First-principles data

PrOsPO in P4/nmm, #129
functional: r2SCAN
second-order elastic constant C11: 252 GPa
second-order elastic constant C12: 104 GPa
second-order elastic constant C13: 77.5 GPa
second-order elastic constant C33: 144 GPa
second-order elastic constant C44: 35.8 GPa
second-order elastic constant C66: 110 GPa

La2PtSn2 in C2/m
functional: r2SCAN
second-order elastic constant C44: 43.5 GPa
second-order elastic constant C55: 26.2 GPa
second-order elastic constant C66: 34.9 GPa
second-order elastic constant C15: -3.6 GPa
second-order elastic constant C25: 8.5 GPa
second-order elastic constant C35: 3.3 GPa